intermetallic CoPt5 (Amm2)
functional: PBEsol
remark: other calculations of this phase find no net moment
net moment per formula unit: 3.66 μB

sodium lithium vanadium oxide (Na2LiVO4) (I-4)
functional: r2SCAN
total magnetic moment: 0.00 μB/formula unit

intermetallic La3AgIn (Cmcm)
functional: r2SCAN
total magnetic moment per formula unit: 0.13 μB

magnesium beryllium nitride (MgBe2N2) (P-3m1)
functional: r²SCAN+rVV10
net magnetic moment per formula unit: 0.00 μB

intermetallic LiCuBe7 (I41md)
functional: r2SCAN
net magnetic moment: 0.00 μB/formula unit

intermetallic Au3GaBi2 (P3m1)
functional: r2SCAN
magnetic moment: 0.00 μB/formula unit

intermetallic Sc4Ag (I4/mmm)
functional: r2SCAN
total magnetic moment: 3.4 μB per formula unit

Ti6Mn5Rh (Immm)
functional: r2SCAN
magnetic moment: 3.33 μB per formula unit

spessartine (Mn3Al2Si3O12)
functional: AM05
remark: in its own antiferromagnetic order
magnetic moment per formula unit: 0.00 μB

silver manganese silicide (AgMnSi) (P4/nmm)
functional: MS2
remark: another spin order may be lower
magnetic moment: 2.16 μB per formula unit

scandium platinum boride (ScPt2B) (P6222)
functional: r2SCAN
magnetic moment: 0.00 μB per formula unit

intermetallic TiNbCo2 (P4/mmm)
functional: PBEsol
total magnetic moment: 2.38 μB per formula unit